Simulation summary

Within r2SCAN+rVV10, amorphous Si$_{0.55}$K$_{0.23}$Mg$_{0.22}$O$_{x}$ (remark: a learned potential made the glass) is found to have a mean Born charge of K of 1.18 e, a mean Born charge of Mg of 1.93 e, a mean Born charge of O of -1.63 e and a mean Born charge of Si of 3.00 e. amorphous Hf$_{0.48}$Sr$_{0.22}$La$_{0.2}$Ba$_{0.1}$O$_{x}$ was studied in r2SCAN+rVV10 (remark: a learned potential made the glass), where its mean Born charge of Ba equals 2.78 e, its mean Born charge of Hf equals 4.57 e, its mean Born charge of La equals 4.07 e, its mean Born charge of O equals -2.43 e and its mean Born charge of Sr equals 2.52 e. amorphous Zn67In20Ga13 oxide was studied in r2SCAN+rVV10 (remark: a learned potential made the glass), where its mean Born charge of Ga equals 2.84 e, its mean Born charge of In equals 3.16 e, its mean Born charge of O equals -2.06 e and its mean Born charge of Zn equals 2.09 e. Within r2SCAN+rVV10, amorphous Si$_{0.69}$Al$_{0.16}$Ti$_{0.15}$O$_{x}$ (remark: a learned potential made the glass) is found to have a mean Born charge of Al of 2.72 e, a mean Born charge of O of -1.72 e, a mean Born charge of Si of 3.31 e and a mean Born charge of Ti of 3.88 e. Within r2SCAN+rVV10, amorphous Al57Sr43 oxide (remark: a learned potential made the glass) is found to have a mean Born charge of Al of 2.48 e, a mean Born charge of O of -1.90 e and a mean Born charge of Sr of 2.39 e. Within r2SCAN+rVV10, amorphous Ta$_{0.71}$Al$_{0.17}$Y$_{0.12}$O$_{x}$ (remark: a learned potential made the glass) is found to have a mean Born charge of Al of 3.16 e, a mean Born charge of O of -2.34 e, a mean Born charge of Ta of 5.85 e and a mean Born charge of Y of 4.07 e. amorphous In$_{0.61}$Si$_{0.21}$Ga$_{0.11}$W$_{0.07}$O$_{x}$ was studied in r2SCAN+rVV10 (remark: a learned potential made the glass), where its mean Born charge of Ga equals 3.06 e, its mean Born charge of In equals 3.33 e, its mean Born charge of O equals -2.04 e, its mean Born charge of Si equals 3.31 e and its mean Born charge of W equals 5.87 e. Within r2SCAN+rVV10, amorphous titanium germanium oxide (Ge/(Ti+Ge) = 0.33) (remark: a learned potential made the glass) is found to have a mean Born charge of Ge of 3.94 e, a mean Born charge of O of -2.26 e and a mean Born charge of Ti of 4.80 e. Within r2SCAN+rVV10, amorphous Ge–Sb–Te–Se (12 at.% Ge, 19 at.% Sb, 28 at.% Te and 41 at.% Se) (remark: a learned potential made the glass) is found to have a mean Born charge of Ge of 2.50 e, a mean Born charge of Sb of 3.00 e, a mean Born charge of Se of -1.72 e and a mean Born charge of Te of -0.52 e.